Computed values

Formula; Space group; Method; Result
monoclinic Na2LiAlF6; P2_1/c; PBE0; calculated energy gap 10.55 eV
tetragonal BaCe3O4Cl4; P4mm; r2SCAN+D3; "maximum local magnetic moment 0.70 Bohr magnetons; μ_0M_s 0.10 T; magnitude of the spin polarisation of the Fermi-level density of states 100 %; energy change from FM to the most stable non-FM ordering 1 meV per magnetic atom"